Calculated properties

Zn3FeCr8S16 (R3m)
functional: DFT (r2SCAN)
mean Bader charge on zinc atoms: 0.98 e
mean Bader charge on iron atoms: 1.11 e
mean Bader charge on chromium atoms: 1.43 e
mean Bader charge on sulfur atoms: -0.97 e

Rh4SnSb (Cmcm)
functional: DFT (r2SCAN)
mean Bader charge on rhodium atoms: -0.37 e
mean Bader charge on tin atoms: 0.86 e
mean Bader charge on antimony atoms: 0.64 e

RbPuO3 (Pm-3m)
functional: r2SCAN+U
mean Bader charge on rubidium atoms: 0.84 e
mean Bader charge on plutonium atoms: 2.63 e
mean Bader charge on oxygen atoms: -1.16 e

NbNi3Pt4 (I4/mmm)
functional: DFT (r2SCAN)
mean Bader charge on niobium atoms: 1.67 e
mean Bader charge on nickel atoms: 0.27 e
mean Bader charge on platinum atoms: -0.62 e

KEuP3O9 (P-6c2)
functional: DFT (r2SCAN)
mean Bader charge on potassium atoms: 0.90 e
mean Bader charge on europium atoms: 1.70 e
mean Bader charge on phosphorus atoms: 3.87 e
mean Bader charge on oxygen atoms: -1.58 e

U2HfSe6 (C2/m)
functional: r2SCAN+rVV10
mean Bader charge on uranium atoms: 1.96 e
mean Bader charge on hafnium atoms: 2.09 e
mean Bader charge on selenium atoms: -1.00 e

Nb3Ru4Sn (Pmma)
functional: DFT (r2SCAN)
mean Bader charge on niobium atoms: 1.18 e
mean Bader charge on ruthenium atoms: -0.97 e
mean Bader charge on tin atoms: 0.33 e

LiMo2SbO8 (C2/c)
functional: DFT (r2SCAN)
mean Bader charge on lithium atoms: 0.92 e
mean Bader charge on molybdenum atoms: 2.82 e
mean Bader charge on antimony atoms: 2.03 e
mean Bader charge on oxygen atoms: -1.07 e

Tl5PaS6 (C2/m)
functional: r2SCAN+rVV10
mean Bader charge on thallium atoms: 0.67 e
mean Bader charge on protactinium atoms: 2.30 e
mean Bader charge on sulfur atoms: -0.95 e

Sn7Te10 (R-3m)
functional: r2SCAN+rVV10
mean Bader charge on tin atoms: 0.71 e
mean Bader charge on tellurium atoms: -0.50 e

Na2Li3TlI6 (C2/m)
functional: r2SCAN+rVV10
mean Bader charge on sodium atoms: 0.87 e
mean Bader charge on lithium atoms: 0.91 e
mean Bader charge on thallium atoms: 0.55 e
mean Bader charge on iodine atoms: -0.84 e

AgFeO4 (P-1)
functional: r2SCAN+U
mean Bader charge on silver atoms: 1.13 e
mean Bader charge on iron atoms: 1.93 e
mean Bader charge on oxygen atoms: -0.76 e

CsRbSiTeS2 (C2/m)
functional: r2SCAN+rVV10
mean Bader charge on cesium atoms: 0.81 e
mean Bader charge on rubidium atoms: 0.81 e
mean Bader charge on silicon atoms: 2.19 e
mean Bader charge on tellurium atoms: -0.94 e
mean Bader charge on sulfur atoms: -1.43 e

AgZn2MnSe4 (I-42m)
functional: DFT (r2SCAN)
mean Bader charge on silver atoms: 0.35 e
mean Bader charge on zinc atoms: 0.83 e
mean Bader charge on manganese atoms: 1.14 e
mean Bader charge on selenium atoms: -0.78 e

C16H13F6N5O (P1)
functional: r2SCAN+rVV10
mean Bader charge on carbon atoms: 0.57 e
mean Bader charge on hydrogen atoms: 0.10 e
mean Bader charge on oxygen atoms: -1.26 e
mean Bader charge on nitrogen atoms: -1.03 e
mean Bader charge on fluorine atoms: -0.67 e

Ag3NpI2Br6 (C2/m)
functional: r2SCAN+U
mean Bader charge on silver atoms: 0.52 e
mean Bader charge on neptunium atoms: 2.16 e
mean Bader charge on iodine atoms: -0.25 e
mean Bader charge on bromine atoms: -0.54 e